Computed values

- RaAgBr3 (space group C2/m): r2SCAN+rVV10 average Bader volume of Ag 24.3 Å^3, average Bader volume of Ra 31.6 Å^3, average Bader volume of Br 36.9 Å^3
- Cs2KCd2Br7 (space group I4/mmm): r2SCAN+rVV10 E_hull 40 meV per atom, atomisation energy per atom 2.83 eV/atom, mass density 4.28 g/cm^3
- Tm4Ni2C5 (space group Pmm2): r2SCAN mass density 9.61 g/cm^3, decomposition energy (negative if stable) -29 meV per atom, D(E_F) 0.21 per eV per atom
- WFePt2 (space group P4/mmm): r2SCAN net spin moment 0.88 μ_B/atom
- Sr2Pd4InGe3 (space group P-4m2): r2SCAN D(E_F) 0.51 per eV per atom
- C12Cl8N4S2 (space group C2/m): HISS+SOC computed E_gap 1.42 eV
- NBrCl (space group P-1), +0.8% biaxial strain in the (100) plane: r2SCAN+D3(BJ) lowest q = 0 optical phonon frequency ν_opt (minus sign if imaginary) 28.07 cm^-1
- MgPtF6 (space group R-3): r2SCAN stiffness coefficient c11 65.3 GPa, stiffness coefficient c12 0.9 GPa, stiffness coefficient c13 34.3 GPa, stiffness coefficient c33 91.1 GPa, stiffness coefficient c44 51.0 GPa, stiffness coefficient c14 -22.9 GPa
- Cs(BF4)2 (space group C2/m): r2SCAN shifted to the HSE06 gap computed absorption onset energy minus bandgap 0.07 eV, direct absorption onset at α = 10 μm⁻¹ 2.89 eV, linear absorption coefficient (direct transitions, 589 nm) 0.00 per μm, ideal solar conversion efficiency of a 0.5 micron thick PV cell without phonon-assisted absorption 7.0 %
- CaLaCuSe2S (space group Cmcm), electrons in the conduction band: HSE06 + spin-orbit coupling maximum S²σ/τ at room temperature 4.1 ×10¹⁰ W/(m K² s), maximum S²σ/τ at 600 K 11 ×10¹⁰ W/(m K² s), maximum S²σ/τ at 900 K 20 ×10¹⁰ W/(m K² s)
- BaAg2SnS4 (space group I222): r2SCAN mean Ag on-site force constant 58 N/m, mean Ba on-site force constant 51 N/m, mean Sn on-site force constant 233 N/m, mean S on-site force constant 110 N/m
- IrSi2 (space group I4/mcm): r2SCAN (remark: without LO-TO splitting) highest-frequency Γ mode without LO–TO splitting 469 cm^-1
- Mg3CrH7 (space group Cmcm): HSE06 maximum absolute local magnetic moment on Cr (atomic-sphere integration) 0.68 Bohr magnetons
- K2Zn3RhF12 (space group C2/m): r2SCAN average Bader volume of K 22.4 Å^3, average Bader volume of Zn 8.5 Å^3, average Bader volume of Rh 10.7 Å^3, average Bader volume of F 15.1 Å^3
- Tl4Pa3NpO12 (space group Im-3m): HSE06 computed E_gap 3.17 eV
- BeZn3Se4 (space group R3m): PBEsol heat of formation -0.67 eV/atom
- KLaTi2O6 (space group Amm2): r2SCANh computed E_gap 3.12 eV
- BeZnSi2P4 (102) (space group I-42m): r2SCAN surface ionization potential (IP) 5.68 eV
- Cd2Ge2As3P (space group C2), self-trapped electron polaron: r2SCAN+rVV10 (remark: no self-trapped carrier was found) E_trap 0.00 eV
- Bi2Sb2S3 (space group R-3m): r2SCAN + spin-orbit coupling (remark: The undoped crystal's own electrons and holes change the coefficient by 10 μV/K or more up to 10¹⁸ per cm³ at 300 K, up to 10²⁰ at 600 K and up to 10²⁰ at 900 K, and the second set's often at heavier doping and lower temperature too. Those values, of which some even have their sign reversed, hang on the gap, and on giving electrons and holes the same relaxation time. r2SCAN usually makes a gap too narrow. HSE06 gives these bands a gap of 0.20 eV) thermopower of the undoped material at room temperature assuming DOS-proportional scattering -102 uV/K, thermopower of the undoped material at 600 K assuming DOS-proportional scattering -48 uV/K, thermopower of the undoped material at 900 K assuming DOS-proportional scattering -30 uV/K
- LaYGaGe (space group Amm2): r2SCAN number of 4s electrons per gallium atom in filled states 1.1, normalized first moment of the occupied Ga 4s projected density of states about E_F -6.09 eV, number of 4p electrons per gallium atom in filled states 2.2, normalized first moment of the occupied Ga 4p projected density of states about E_F -2.09 eV, number of 4s electrons per germanium atom in filled states 1.3, normalized first moment of the occupied Ge 4s projected density of states about E_F -8.52 eV
- amorphous zinc indium tin oxide (In/(Zn+In+Sn) = 0.25, Sn/(Zn+In+Sn) = 0.23): r2SCAN+rVV10 (remark: a learned potential made the glass) ρ 6.200 g/cm^3, elastic modulus 102.790 GPa, average number of nearest neighbors per cation 4.913, average bond length d_avg 2.057 angstrom, ΔE_form -1.666 eV/atom
- Cd4Al6MoO16 (space group I-43m): r2SCAN powder SHG coefficient 0.55 pm/V, largest nonlinear optical coefficient d with fundamental and second harmonic polarised in the same direction 0.75 pm/V, RI 1.725, Miller coefficient 0.071 pm/V
- Cs4FeSbCl12 (space group P4/mmm): r2SCAN+U+rVV10 stiffness coefficient c11 28.3 GPa, stiffness coefficient c12 6.8 GPa, stiffness coefficient c13 10.6 GPa, stiffness coefficient c33 20.3 GPa, stiffness coefficient c44 10.0 GPa, stiffness coefficient c66 6.4 GPa
- BeSeO3·H2O (space group P2_12_12_1): r2SCAN (remark: signs depend on the cell's orientation) purely electronic Pockels coefficient r63 -0.06 pm/V, purely electronic Pockels coefficient r52 -0.06 pm/V, purely electronic Pockels coefficient r41 -0.05 pm/V
- Tl2AgIrCl6 (space group Fm-3m): r2SCAN+rVV10 DOS effective mass m_d* of the conduction band 0.85 m0, effective conduction band density of states (300 K) 1.9e+19 cm^-3, energy difference between the first and second conduction bands 1.99 eV, effective mass of holes 3.7 m0, m_dh* 17 m0, effective density of states in the valence band at room temperature 1.7e+21 cm^-3
- CoIn3 (space group P4_2/mnm): r2SCAN net spin moment 0.00 μ_B/atom
- YHfPd2 (space group R-3m): r2SCAN ratio of absorption cross-section to particle volume for a small sphere suspended in water at wavelengths of 400 to 700 nm 22 μm²/μm³, ratio of absorption cross-section to particle volume for a small sphere suspended in water at wavelengths of 700 to 1350 nm 6.1 μm²/μm³
- Cu3TeS (space group P2_1/m): r2SCAN+rVV10 L* 52, a* value 0.00, b* value -16, CIE 1976 a,b chroma 16
- Sc6Co2Ge (space group Immm): r2SCAN R(450 nm) 54 %, R(550 nm) 53 %, R(633 nm) 53 %, R(650 nm) 54 %
- Mg2Si3O8 (space group C2/m): PBEsol v_t (polycrystal) 4.752 km s⁻¹, Debye temperature from elastic constants 757.5 K
- NiGaSb (space group F-43m): r2SCAN Ni 3d partial density of states at the Fermi level per eV per Ni atom 0.40, Ga 4s partial density of states at the Fermi level per eV per Ga atom 0.14, Ga 4p partial density of states at the Fermi level per eV per Ga atom 0.13, Sb 5s partial density of states at the Fermi level per eV per Sb atom 0.070, Sb 5p partial density of states at the Fermi level per eV per Sb atom 0.22